Simulation summary

Rb2CuRhCl6 [Fm-3m] by r²SCAN => shear modulus 15.9 GPa, Young's modulus 42.7 GPa, Poisson ratio 0.34, density 3.93 g/cm³, hydrostatic bulk modulus 44.2 GPa, universal anisotropy index 0.99
Bi₂Mn₂Ca [P3̄m1] by r²SCAN+rVV10 => rms displacement at 298 K (Ca, c) 0.119 Å, rms displacement at 298 K (Ca, perpendicular to c) 0.124 Å, rms displacement at 298 K (Mn, c) 0.115 Å, rms displacement at 298 K (Mn, perpendicular to c) 0.123 Å, rms displacement at 298 K (Bi, c) 0.107 Å, rms displacement at 298 K (Bi, perpendicular to c) 0.112 Å
RuW₃ [Pm3̄n] by DFT-LDA => density of states within about 0.2 eV of the Fermi level 1.023 states/eV per atom
MgO (magnesia), complex of Ti incorporated on the Mg sublattice and F incorporated on the O sublattice by HSE => net spin moment (charge +3) 0 μB, net spin moment (charge +2) 1 μB, net spin moment (charge +1) 2 μB, net spin moment (charge 0) 3 μB
YGdCs₂S₄ [P3̄m1] by r²SCAN+rVV10 => largest spin moment within a sphere 6.97 μB
Fe₄ScSi₂ [Pnnm] by r²SCAN => bulk modulus 139 GPa
α-Mg₄B₂S₆O₂₅ by r²SCAN + SOC => valence spin splitting 0.00 meV, valence spin splitting coefficient α 0.00 eV Å, conduction spin splitting 0.00 meV, conduction spin splitting coefficient α 0.00 eV Å
GaAgGe₂As₄ [I4̄] by r²SCAN => bulk modulus 66 GPa